Computed values

Task: estimate the r2SCAN result for hexagonal HfCuSn (No. 186).
Answer: magnitude of e²qQ/h at the Cu site 2.88 MHz, highest pure quadrupole resonance frequency of copper 1.44 MHz, Vzz(Sn) 3.76 ×10²¹ V/m² and EFG asymmetry (Sn) 0.00

Task: estimate the r2SCAN+rVV10 result for monoclinic K3La2ScS6 (No. 12).
Answer: magnitude of e²qQ/h at the Sc site 1.18 MHz and highest pure quadrupole resonance frequency of scandium 0.243 MHz

Task: estimate the r2SCAN result for Nb2Ru5CuB2 (P4/mbm).
Answer: magnitude of e²qQ/h at the Cu site 0.845 MHz, highest pure quadrupole resonance frequency of copper 0.422 MHz, Vzz(B) 0.28 ×10²¹ V/m², EFG asymmetry (B) 0.39, magnitude of e²qQ/h at the B site 0.279 MHz and highest pure quadrupole resonance frequency of boron 0.143 MHz

Q: What does r2SCAN give for MgHfGa6 (P4/mmm)?
A: The magnitude of e²qQ/h at the Hf site is 128 MHz and the highest pure quadrupole resonance frequency of hafnium is 27.5 MHz.

Task: estimate the r2SCAN+rVV10 result for rhombohedral KLaTeSe (No. 160).
Answer: magnitude of e²qQ/h at the La site 16.5 MHz, highest pure quadrupole resonance frequency of lanthanum 3.53 MHz, Vzz(Te) 1.77 ×10²¹ V/m², EFG asymmetry (Te) 0.00, Vzz(Se) -0.195 ×10²¹ V/m² and EFG asymmetry (Se) 0.00

Q: What does r2SCAN+rVV10 give for tetragonal La3CuN (No. 127)?
A: The magnitude of e²qQ/h at the N site is 0.186 MHz and the highest pure quadrupole resonance frequency of nitrogen is 0.140 MHz.

Q: What does r2SCAN give for hexagonal Mo4ZnAlC2 (No. 187)?
A: The magnitude of e²qQ/h at the Al site is 13.8 MHz, the highest pure quadrupole resonance frequency of aluminum is 4.15 MHz and the Vzz(C) is -0.02 ×10²¹ V/m².

Q: What does r2SCAN+rVV10 give for Cs3SI (Pnma)?
A: The magnitude of e²qQ/h at the I site is 40.6 MHz and the highest pure quadrupole resonance frequency of iodine is 10.8 MHz.

Task: estimate the r2SCAN result for monoclinic Cu5Zn2Al2 (No. 12).
Answer: magnitude of e²qQ/h at the Al site 2.71 MHz and highest pure quadrupole resonance frequency of aluminum 0.811 MHz

Q: What does r2SCAN+rVV10 give for monoclinic HgGaAlTe2Se2 (No. 5)?
A: The magnitude of e²qQ/h at the Al site is 2.66 MHz, the highest pure quadrupole resonance frequency of aluminum is 0.707 MHz, the Vzz(Te) is -25.0 ×10²¹ V/m², the EFG asymmetry (Te) is 0.49, the Vzz(Se) is -16.5 ×10²¹ V/m² and the EFG asymmetry (Se) is 0.64.

Q: What does r2SCAN give for rhombohedral K2BaMo2O8 (No. 166)?
A: The magnitude of e²qQ/h at the Ba site is 122 MHz, the highest pure quadrupole resonance frequency of barium is 61.1 MHz, the Vzz(Mo) is 2.30 ×10²¹ V/m², the EFG asymmetry (Mo) is 0.00, the magnitude of e²qQ/h at the Mo site is 1.22 MHz and the highest pure quadrupole resonance frequency of molybdenum is 0.367 MHz.

Task: estimate the r2SCAN result for tetragonal CaNb2Rh3 (No. 123).
Answer: magnitude of e²qQ/h at the Nb site 15.5 MHz and highest pure quadrupole resonance frequency of niobium 2.59 MHz

Q: What does r2SCAN+rVV10 give for monoclinic Pb(SH)Br (No. 12)?
A: The magnitude of e²qQ/h at the Br site is 82.1 MHz and the highest pure quadrupole resonance frequency of bromine is 41.0 MHz.

Task: estimate the r2SCAN+rVV10 result for monoclinic RbAg2CuTe2 (No. 12).
Answer: magnitude of e²qQ/h at the Cu site 35.1 MHz and highest pure quadrupole resonance frequency of copper 17.8 MHz

Task: estimate the r2SCAN result for tetragonal VCrRh2 (No. 123).
Answer: magnitude of e²qQ/h at the Cr site 6.18 MHz, highest pure quadrupole resonance frequency of chromium 3.09 MHz, Vzz(Rh) 4.37 ×10²¹ V/m² and EFG asymmetry (Rh) 0.24

Task: estimate the r2SCAN+U result for hexagonal cesium nickel fluoride.
Answer: magnitude of e²qQ/h at the Ni site 1.28 MHz, highest pure quadrupole resonance frequency of nickel 0.641 MHz, Vzz(F) -6.22 ×10²¹ V/m² and EFG asymmetry (F) 0.02

Q: What does r2SCAN give for tetragonal MgRu2Ga2 (No. 127)?
A: The magnitude of e²qQ/h at the Ru site is 22.5 MHz, the highest pure quadrupole resonance frequency of ruthenium is 6.19 MHz, the Vzz(Ga) is 2.00 ×10²¹ V/m², the EFG asymmetry (Ga) is 0.09, the magnitude of e²qQ/h at the Ga site is 8.29 MHz and the highest pure quadrupole resonance frequency of gallium is 4.15 MHz.

Q: What does r2SCAN give for tetragonal Hf2TiRh (No. 123)?
A: The magnitude of e²qQ/h at the Ti site is 25.9 MHz, the highest pure quadrupole resonance frequency of titanium is 5.56 MHz, the Vzz(Rh) is -9.87 ×10²¹ V/m² and the EFG asymmetry (Rh) is 0.00.

Q: What does r2SCAN give for MgNb2Se4 (C2/m)?
A: The magnitude of e²qQ/h at the Nb site is 24.1 MHz and the highest pure quadrupole resonance frequency of niobium is 3.84 MHz.

Task: estimate the r2SCAN+rVV10 result for tetragonal CsTlGeBr2Cl2 (No. 107).
Answer: magnitude of e²qQ/h at the Cl site 24.8 MHz and highest pure quadrupole resonance frequency of chlorine 12.4 MHz

Task: estimate the r2SCAN result for orthorhombic Sc2ZnAl5 (No. 55).
Answer: magnitude of e²qQ/h at the Zn site 8.07 MHz and highest pure quadrupole resonance frequency of zinc 2.42 MHz